Calculated properties

In3AsP2 (Cc)
functional: at 0 K, r2SCAN+rVV10
maximum rij^S: 3.15 pm/V
clamped n³r along the optimal direction: 106.9 pm/V
maximum clamped n³r/ε (ε along the applied field): 7.97 pm/V

titanyl nitrate (P2_1/m)
functional: at 0 K, the Pockels tensor
maximum rij^S: 0.00 pm/V
constant-strain n³r normalised by the permittivity along the field for the most favourable direction: 0.00 pm/V
maximum clamped electro-optic figure of merit n³r: 0.00 pm/V